DFT results

- CuHgCr4S8 [F-43m]: DFT-HSE06 calculated electronic band gap 0.00 eV
- Zn3SeTe2 [Cc], (010) surface, 12.6 Å film: DFT-PBEsol calculated electronic band gap 1.55 eV
- Zn2SSe [P3m1], at 1 GPa: DFT-HSE06 calculated electronic band gap 2.74 eV
- RbZnPuTe$_{3}$ [Cmcm, orthorhombic]: DFT-HSE06 calculated electronic band gap 1.64 eV
- MgIn$_{2}$Te$_{2}$Se$_{2}$ [C2, monoclinic]: HSE06+D3 calculated electronic band gap 1.94 eV
- RbAcSe2 [R-3m]: r²SCAN+rVV10 calculated electronic band gap 2.82 eV
- Ta3MoN2 [P3m1]: MS1 calculated electronic band gap 0.00 eV
- Ag$_{9}$GaS$_{6}$ [P1, triclinic]: DFT-HSE06 calculated electronic band gap 0.89 eV
- LaNiSiH [P4/nmm, tetragonal]: DFT-HSE06 calculated electronic band gap 0.00 eV
- ordered In$_{0.5}$Ga$_{0.5}$Te [P3m1, trigonal]: revTPSS calculated electronic band gap 0.38 eV
- ordered TiS$_{0.5}$Se$_{1.5}$ [P2$_{1}$/m, monoclinic]: DFT-HSE06 calculated electronic band gap 0.45 eV
- Sm(OH)2Br [P21/m]: HSE06+D3 (remark: 4f levels left out) calculated electronic band gap 5.37 eV